Calculated properties

intermetallic CrWOs6 in P-3m1
functional: PBEsol+DMFT
Sommerfeld coefficient γ: 15.968 mJ/(mol K²)

Ru2Ir9Co in P4/mmm, at 3 GPa
functional: PBEsol+DMFT
Sommerfeld coefficient γ: 28.49 mJ/(mol K²)

intermetallic Mg2RuGa in Imm2
functional: PBEsol+DMFT
Sommerfeld coefficient γ: 2.648 mJ/(mol K²)

hcp manganese (Mn) in P63/mmc
functional: PBEsol+DMFT
Sommerfeld coefficient γ: 4.704 mJ/(mol K²)
expt.: Mn (cubic): Sommerfeld coefficient = 14 mJ/(mol K²)

RuCuZn2 in Fm-3m
functional: PBEsol+DMFT
Sommerfeld coefficient γ: 2.668 mJ/(mol K²)

tantalum iron phosphide Ta4FeP in P4/mcc
functional: PBEsol+DMFT
Sommerfeld coefficient γ: 13.938 mJ/(mol K²)

TiS (titanium monosulfide) in P-6m2
functional: PBEsol+DMFT
Sommerfeld coefficient γ: 0.838 mJ/(mol K²)

intermetallic La3NiGa5 in P-62m
functional: PBEsol+DMFT
Sommerfeld coefficient γ: 11.853 mJ/(mol K²)

ZrVSb in I4/mmm
functional: PBEsol+DMFT
Sommerfeld coefficient γ: 5.127 mJ/(mol K²)

hafnium titanium vanadium selenide HfTi2VSe8 in P2/m, nanosheet, 2 layers
functional: PBEsol+DMFT
Sommerfeld coefficient γ: 55.09 mJ/(mol K²)

intermetallic HfZrMn4 in F-43m
functional: PBEsol+DMFT
Sommerfeld coefficient γ: 52.842 mJ/(mol K²)

La4Co3Zn in Pmm2
functional: PBEsol+DMFT
Sommerfeld coefficient γ: 33.952 mJ/(mol K²)

ZrCoBC in P4/nmm
functional: PBEsol+DMFT
Sommerfeld coefficient γ: 2.756 mJ/(mol K²)

intermetallic Pt2NiAgCo8 in P2/m
functional: PBEsol+DMFT
Sommerfeld coefficient γ: 250.9 mJ/(mol K²)

titanium gallium nitride Ti2GaN in R-3m
functional: PBEsol+DMFT
Sommerfeld coefficient γ: 5.052 mJ/(mol K²)

corundum V2O3 in R-3c, -3% biaxial strain in the (10-10) plane, other dimensions held
functional: PBEsol+DMFT
Sommerfeld coefficient γ: 28.145 mJ/(mol K²)

intermetallic VCuGa2 in P4/mmm
functional: PBEsol+DMFT
Sommerfeld coefficient γ: 3.796 mJ/(mol K²)

hafnium zirconium vanadium selenide HfZrV2Se8 in P2/m, at 3 GPa
functional: PBEsol+DMFT
Sommerfeld coefficient γ: 47.23 mJ/(mol K²)

intermetallic VPd2Pt in P4/mmm
functional: PBEsol+DMFT
Sommerfeld coefficient γ: 50.56 mJ/(mol K²)

BaPd2Sn2 in C2/m, +0.8% uniaxial strain along [100]
functional: PBEsol+DMFT
Sommerfeld coefficient γ: 6.420 mJ/(mol K²)

ZrV2S3Se3 in P3m1
functional: PBEsol+DMFT
Sommerfeld coefficient γ: 41.796 mJ/(mol K²)

cobalt gallium germanide Co3Ga2Ge in Cmmm, +2.4% shear strain between [100] and [001]
functional: PBEsol+DMFT
Sommerfeld coefficient γ: 33.132 mJ/(mol K²)

intermetallic TiAuIn2 in P4/mmm
functional: PBEsol+DMFT
Sommerfeld coefficient γ: 6.064 mJ/(mol K²)

lanthanum palladium iridium germanide LaPdIrGe2 in I-4m2
functional: PBEsol+DMFT
Sommerfeld coefficient γ: 11.025 mJ/(mol K²)